First-principles data

Task: estimate the PET-OMAD-S (machine-learned potential) result for hexagonal BaPt3Cu2 (space group P6/mmm, No. 191).
Answer: unit cell volume (Z = 1) 105.9 Å³

Task: estimate the SevenNet-l3i5+D3(BJ) (machine-learned potential) result for trigonal Ga4Te2SeS (space group P3m1, No. 156).
Answer: unit cell volume 216.4 Å³ and number of formula units Z 1

Task: estimate the PET-OMat-S (machine-learned potential) result for orthorhombic Pd5CoGe3 (space group Amm2, No. 38).
Answer: unit cell volume (Z = 2) 267.7 Å³

Q: What does EAM (force field) give for rhombohedral PtNi6 (space group R-3m, No. 166)?
A: The unit cell volume (hexagonal axes, 21 atoms) is 240.1 Å³ and the volume per atom is 11.43 Å³.

Task: estimate the GGA-PBEsol result for tetragonal Na2PbOTe (space group P4/mmm, No. 123).
Answer: unit cell volume 108.6 Å³, number of formula units Z 1 and volume per atom 21.71 Å³

Task: estimate the GGA-PBEsol result for orthorhombic Ba2GeO4 (space group Ama2, No. 40).
Answer: unit cell volume 491.4 Å³ and number of formula units Z 4

Q: What does DFT-LDA give for orthorhombic MgSnN2 (space group Pna2_1, No. 33)?
A: The unit cell volume (Z = 4) is 216.9 Å³.

Task: estimate the AM05 result for Ta (space group Im-3m).
Answer: unit cell volume (2 atoms) 35.23 Å³

Q: What does HSE06+D3 give for monoclinic HgCd(OH)2F2 (space group P2_1, No. 4)?
A: The unit cell volume is 188.5 Å³ and the number of formula units Z is 2.

Task: estimate the r²SCAN result for hexagonal Co2ZrIn (space group P6_3/mmc, No. 194).
Answer: unit cell volume 128.9 Å³, number of formula units Z 2 and volume per atom 16.11 Å³

Q: What does GGA-PBE give for cristobalite-type AlPO4 (space group I-4)?
A: The unit cell volume is 193.5 Å³ and the number of formula units Z is 2.

Q: What does r²SCAN give for hexagonal Mg2Fe3Ga (space group P6_3/mmc, No. 194)?
A: The unit cell volume is 181.4 Å³ and the number of formula units Z is 2.

Q: What does r²SCAN+rVV10 give for orthorhombic CsCuSe (space group Cmce, No. 64)?
A: The unit cell volume (Z = 8) is 703.0 Å³.

Q: What does r²SCAN give for TiIrP (space group F-43m)?
A: The unit cell volume (12 atoms) is 191.9 Å³.

Task: estimate the r²SCAN result for monoclinic OsSb4 (space group C2/m, No. 12).
Answer: unit cell volume 267.0 Å³ and number of formula units Z 2

Q: What does HSE give for monoclinic Ba2SrWS6 (space group C2/m, No. 12)?
A: The unit cell volume is 532.1 Å³ and the number of formula units Z is 2.